Calculated properties

According to r²SCAN+U, Fe2P2O7 (P-1) has a 24 component of the elastic stiffness tensor in Voigt notation of 9.4 GPa, a 25 component of the elastic stiffness tensor in Voigt notation of 4.6 GPa, a 26 component of the elastic stiffness tensor in Voigt notation of 29.5 GPa, a 34 component of the elastic stiffness tensor in Voigt notation of 6.1 GPa, a 35 component of the elastic stiffness tensor in Voigt notation of 39.6 GPa and a 36 component of the elastic stiffness tensor in Voigt notation of 11.0 GPa. According to r²SCAN+U, Br6K2TlU (C2/m, monoclinic) has a DOS effective mass md* of the conduction band of 1.0 m0, an effective density of states at the conduction band edge at 300 K of 2.7e+19 cm⁻³, a ΔE to next CB (same spin) of 0.04 eV, an exchange splitting between the conduction band minima of the two spin channels of 0.31 eV, a hole effective mass mh* of 25 m0 and a hole density-of-states effective mass of 7.6 m0. According to r²SCAN+rVV10, amorphous Si0.73La0.15Ba0.12O1.81 (remark: a learned potential made the glass) has a density of 3.501 g cm⁻³, a tensile modulus of 63.697 GPa, a mean cationic coordination number ⟨CN⟩ of 4.841, an avg. bond length of 2.029 Å and an E_form of -3.159 eV/atom. According to r²SCAN and PBEsol+U, C2FeN7Sr6 (P21212, orthorhombic) has an ion-clamped dielectric constant of 5.41, a real part of the refractive index of 2.33, an optical birefringence of 0.257, a sub-bandgap reflectance of 0.159 and an electronic polarizability αe of 39.9 Å³ per formula unit. According to r²SCAN with HSE06 band edges, an In3Zn gate electrode on a-HfO2 (remark: a learned potential made the glass; doubtful) has a ΦBp of 3.96 eV. According to DFT (r2SCAN), AgAu3Mg2Y3 (Amm2, orthorhombic) has an absorption cross section per particle volume (C_abs/V) for a small sphere immersed in water, 400 to 700 nm of 26 μm²/μm³ and an absorption cross section per particle volume (C_abs/V) for a small sphere immersed in water, 700 to 1350 nm of 6.2 μm²/μm³. At the DFT (r2SCAN) level, RhZn6 (Cmmm) (remark: metallic, and in good metals electrons carry most of the heat) shows a Pugh's ductility index (B/G) of 2.04, a longitudinal wave velocity of 4.81 km/s, a shear-wave speed cs of 2.62 km/s, an average sound speed v_avg of 2.92 km/s, a characteristic Debye temperature Θ of 355 K and a minimum lattice thermal conductivity of 0.93 W m⁻¹ K⁻¹. According to DFT (LDA), a two-dimensional (2D) nanosheet of PtSe4Sn (C2/m, monoclinic) (3L) has a calculated band gap of 0.4 eV.